First-principles data

| Crystal | Space group | Theory | Result |
|---|---|---|---|
| ZnNb2Se4 | No. 12 | DFT (r2SCAN) | 44 component of the elastic stiffness tensor in Voigt notation 61.5 GPa; 55 component of the elastic stiffness tensor in Voigt notation 35.9 GPa; 66 component of the elastic stiffness tensor in Voigt notation 12.5 GPa; 15 component of the elastic stiffness tensor in Voigt notation -4.0 GPa; 25 component of the elastic stiffness tensor in Voigt notation 8.8 GPa; 35 component of the elastic stiffness tensor in Voigt notation -4.7 GPa |
| BaAg2Sn3 | P6/mmm | DFT (r2SCAN) | 11 component of the elastic stiffness tensor in Voigt notation 69.5 GPa; 12 component of the elastic stiffness tensor in Voigt notation 40.1 GPa; 13 component of the elastic stiffness tensor in Voigt notation 38.5 GPa; 33 component of the elastic stiffness tensor in Voigt notation 104 GPa; 44 component of the elastic stiffness tensor in Voigt notation 10.7 GPa |
| Y5Ir2 | No. 15 | DFT (r2SCAN) | 44 component of the elastic stiffness tensor in Voigt notation 36.0 GPa; 55 component of the elastic stiffness tensor in Voigt notation 33.4 GPa; 66 component of the elastic stiffness tensor in Voigt notation 13.5 GPa; 15 component of the elastic stiffness tensor in Voigt notation 1.1 GPa; 25 component of the elastic stiffness tensor in Voigt notation -4.4 GPa; 35 component of the elastic stiffness tensor in Voigt notation -1.8 GPa |
| Ca3InN3 | No. 176 | DFT (r2SCAN) | 11 component of the elastic stiffness tensor in Voigt notation 147 GPa; 12 component of the elastic stiffness tensor in Voigt notation 49.7 GPa; 13 component of the elastic stiffness tensor in Voigt notation 43.6 GPa; 33 component of the elastic stiffness tensor in Voigt notation 155 GPa; 44 component of the elastic stiffness tensor in Voigt notation 54.7 GPa |
| V2WMo | No. 216 | DFT (r2SCAN) | 11 component of the elastic stiffness tensor in Voigt notation 385 GPa; 12 component of the elastic stiffness tensor in Voigt notation 174 GPa; 44 component of the elastic stiffness tensor in Voigt notation 45.2 GPa |
| SrAg3Au | I4mm | DFT (r2SCAN) | 11 component of the elastic stiffness tensor in Voigt notation 70.0 GPa; 12 component of the elastic stiffness tensor in Voigt notation 53.6 GPa; 13 component of the elastic stiffness tensor in Voigt notation 62.6 GPa; 33 component of the elastic stiffness tensor in Voigt notation 99.8 GPa; 44 component of the elastic stiffness tensor in Voigt notation 19.5 GPa; 66 component of the elastic stiffness tensor in Voigt notation 20.6 GPa |
| CaS2O7 (calcium pyrosulfate) | No. 2 | DFT (r2SCAN) | 11 component of the elastic stiffness tensor in Voigt notation 47.9 GPa; 12 component of the elastic stiffness tensor in Voigt notation 20.7 GPa; 13 component of the elastic stiffness tensor in Voigt notation 24.3 GPa; 22 component of the elastic stiffness tensor in Voigt notation 33.7 GPa; 23 component of the elastic stiffness tensor in Voigt notation 24.6 GPa; 33 component of the elastic stiffness tensor in Voigt notation 40.0 GPa |
| TbAu3Al7 | No. 167 | DFT (r2SCAN) | 11 component of the elastic stiffness tensor in Voigt notation 186 GPa; 12 component of the elastic stiffness tensor in Voigt notation 75.0 GPa; 13 component of the elastic stiffness tensor in Voigt notation 65.7 GPa; 33 component of the elastic stiffness tensor in Voigt notation 246 GPa; 44 component of the elastic stiffness tensor in Voigt notation 83.5 GPa; 14 component of the elastic stiffness tensor in Voigt notation -1.9 GPa |
| Y5MgZn4 | P4/mmm | DFT (r2SCAN) | 11 component of the elastic stiffness tensor in Voigt notation 91.2 GPa; 12 component of the elastic stiffness tensor in Voigt notation 42.0 GPa; 13 component of the elastic stiffness tensor in Voigt notation 46.9 GPa; 33 component of the elastic stiffness tensor in Voigt notation 75.2 GPa; 44 component of the elastic stiffness tensor in Voigt notation 49.5 GPa; 66 component of the elastic stiffness tensor in Voigt notation 41.0 GPa |
| LaPdAuGa2 | P4/nmm | DFT (r2SCAN) | 11 component of the elastic stiffness tensor in Voigt notation 153 GPa; 12 component of the elastic stiffness tensor in Voigt notation 58.4 GPa; 13 component of the elastic stiffness tensor in Voigt notation 97.6 GPa; 33 component of the elastic stiffness tensor in Voigt notation 122 GPa; 44 component of the elastic stiffness tensor in Voigt notation 31.5 GPa; 66 component of the elastic stiffness tensor in Voigt notation 20.8 GPa |
| CrSb3S8 | No. 166 | r2SCAN+rVV10 | 11 component of the elastic stiffness tensor in Voigt notation 134 GPa; 12 component of the elastic stiffness tensor in Voigt notation 36.8 GPa; 13 component of the elastic stiffness tensor in Voigt notation 11.8 GPa; 33 component of the elastic stiffness tensor in Voigt notation 35.5 GPa; 44 component of the elastic stiffness tensor in Voigt notation 11.8 GPa; 14 component of the elastic stiffness tensor in Voigt notation 4.0 GPa |
| Sc5Ru4Pt | No. 123 | DFT (r2SCAN) | 11 component of the elastic stiffness tensor in Voigt notation 257 GPa; 12 component of the elastic stiffness tensor in Voigt notation 101 GPa; 13 component of the elastic stiffness tensor in Voigt notation 98.4 GPa; 33 component of the elastic stiffness tensor in Voigt notation 264 GPa; 44 component of the elastic stiffness tensor in Voigt notation 48.3 GPa; 66 component of the elastic stiffness tensor in Voigt notation 52.9 GPa |
| TiTa2NbC4 | No. 10 | DFT (r2SCAN) | 46 component of the elastic stiffness tensor in Voigt notation 35.4 GPa |